Computed values

Cs2SrF4 in I4/mmm was studied in r2SCAN0, where its conventional cell volume equals 331.4 Å³, its number of formula units Z equals 2 and its volume per atom equals 23.67 Å³.
Within r2SCAN+rVV10, Hg3BeTe4 in P-43m is found to have a unit cell volume of 249.4 Å³ and a number of atoms in the cell of 8.
cubic cesium potassium antimonide was studied in r2SCAN+rVV10, where its conventional cell volume equals 624.3 Å³ and its number of formula units Z equals 4.
ZrTi2N3 in I4/mmm was studied in PET-MAD-S 1.6 (machine-learned potential), where its cell volume V (12 atoms) equals 126.7 Å³.